Computed values

PET-OMat-S+D3(BJ) (machine-learned potential) gives Ca2CrO3Cl (#129) a unit cell volume (14 atoms) of 199.3 Å³.
r2SCAN gives LaCuGa11 (#12) a unit cell volume of 474.5 Å³, a number of atoms in the cell of 26 and a volume per atom of 18.25 Å³.